DFT results

1. trigonal Pu2O2S [No. 164]: r2SCAN mean Bader effective charge QB of Pu 2.01 e, mean Bader effective charge QB of O -1.34 e, mean Bader effective charge QB of S -1.33 e
2. tetragonal BaAu4Al4 [No. 87]: r2SCAN mean Bader effective charge QB of Ba 1.39 e, mean Bader effective charge QB of Au -2.15 e, mean Bader effective charge QB of Al 1.81 e
3. hexagonal CaSb [No. 189]: r²SCAN+rVV10 mean Bader effective charge QB of Ca 1.41 e, mean Bader effective charge QB of Sb -1.41 e
4. CrO [Cccm]: r²SCAN+U mean Bader effective charge QB of Cr 1.35 e, mean Bader effective charge QB of O -1.35 e
5. Hf2Zn2In [P4/mbm]: r2SCAN mean Bader effective charge QB of Hf 1.33 e, mean Bader effective charge QB of Zn -1.04 e, mean Bader effective charge QB of In -0.58 e
6. orthorhombic SrMgPd2In4 [No. 38]: r2SCAN mean Bader effective charge QB of Sr 1.33 e, mean Bader effective charge QB of Mg 1.48 e, mean Bader effective charge QB of Pd -1.24 e, mean Bader effective charge QB of In -0.08 e
7. CrVO4 [Imma]: r²SCAN+U mean Bader effective charge QB of Cr 1.95 e, mean Bader effective charge QB of V 2.34 e, mean Bader effective charge QB of O -1.07 e
8. monoclinic Rb3LaY2Te6 [No. 12]: r²SCAN+rVV10 mean Bader effective charge QB of Rb 0.78 e, mean Bader effective charge QB of La 1.76 e, mean Bader effective charge QB of Y 1.89 e, mean Bader effective charge QB of Te -1.31 e
9. orthorhombic FrYbCoSe3 [No. 63]: r²SCAN+rVV10 mean Bader effective charge QB of Fr 0.81 e, mean Bader effective charge QB of Yb 1.72 e, mean Bader effective charge QB of Co 0.72 e, mean Bader effective charge QB of Se -1.08 e
10. Hf2Pd9Al [P4/mmm]: r2SCAN mean Bader effective charge QB of Hf 1.85 e, mean Bader effective charge QB of Pd -0.59 e, mean Bader effective charge QB of Al 1.60 e
11. orthorhombic La2NiPd [No. 38]: r2SCAN mean Bader effective charge QB of La 1.26 e, mean Bader effective charge QB of Ni -1.14 e, mean Bader effective charge QB of Pd -1.39 e
12. Mg4Zn3Sb2O12 [C2/c]: r2SCAN mean Bader effective charge QB of Mg 1.75 e, mean Bader effective charge QB of Zn 1.33 e, mean Bader effective charge QB of Sb 3.00 e, mean Bader effective charge QB of O -1.42 e